First-principles data

According to DFT (PBEsol), Hf2TaVC4 (space group Cmmm) has a unit cell volume (16 atoms) of 176.8 Å³.
At the GFN1-xTB (tight binding) level, InAl4P2As3 (space group R3m) shows a unit cell volume (hexagonal axes) of 670.7 Å³ and a number of atoms in the cell of 30.
According to DFT (r2SCAN), Mg2FeTi3N6 (space group C2/m) has a unit cell volume (Z = 2) of 231.4 Å³.
According to CAM-B3LYP, NaO (space group P-6m2) has a unit cell volume (4 atoms) of 49.66 Å³.
According to r2SCAN+U, Cu3Co2W2O11 (space group P-1) has a unit cell volume of 228.2 Å³ and a number of atoms in the cell of 18.
At the optPBE-vdW level, Cu3YAl2O6 (space group C2/m) shows a unit cell volume of 286.1 Å³ and a number of formula units Z of 2.
At the DFT (r2SCAN) level, BaGaNbO5 (space group C2/c) shows a unit cell volume (Z = 4) of 463.2 Å³ and a volume per atom of 14.47 Å³.
At the DFT (PBEsol) level, BaMgPb (space group P4/nmm) shows a unit cell volume (Z = 2) of 198.3 Å³.
At the DFT (r2SCAN) level, BaAg3Ge2 (space group P6/mmm) shows a unit cell volume of 135.2 Å³ and a number of atoms in the cell of 6.
According to vdW-DF2, TiFe2Al (space group P4/mmm) has a unit cell volume (Z = 1) of 51.69 Å³.
According to r2SCAN+SOC, NbWAl (space group Imma) has a unit cell volume of 198.4 Å³ and a number of atoms in the cell of 12.
At the r2SCAN+U level, BaMo2O4 (space group P-1) shows a unit cell volume (Z = 2) of 217.7 Å³.